* Ge3In3Li2 (132) surface (space group Imm2): DFT (r2SCAN) surface energy 0.72 J/m2